{"formula": "TaP4S6Cl5", "sg": "P-1, No. 2", "xc": "r2SCAN+rVV10", "electric field gradient Vzz at Ta [×10²¹ V/m²]": 22.0, "Ta quadrupolar asymmetry parameter ηQ": 0.16, "size of the Ta NMR quadrupolar coupling CQ [MHz]": 1686, "highest ν_NQR(Ta) [MHz]": 360}
{"formula": "Mg4ThS6", "sg": "Cmcm, No. 63", "case": "temperature: 300", "xc": "r2SCAN", "phonon thermal conductivity κph in the direction where it is highest, from the Boltzmann equation with r2SCAN at 300 K [W/(m·K)]": 3.81, "directionally averaged lattice thermal conductivity κl at 300 K for a monoisotopic composition (Peierls–Boltzmann equation, r2SCAN) [W/(m·K)]": 2.50, "τ_4ph⁻¹/τ_tot⁻¹ for heat-carrying modes (r2SCAN-BTE, T = 300 K) [%]": 12.0, "Λ at κ_cum/κL = 0.5 (r2SCAN phonon BTE, 300 K) [nm]": 8.6, "lattice contribution to the thermal conductivity along a at 300 K (Boltzmann transport, r2SCAN functional) [W/(m·K)]": 3.81, "r2SCAN lattice thermal conductivity κL in the b direction at 300 K from the phonon Boltzmann equation [W/(m·K)]": 1.75}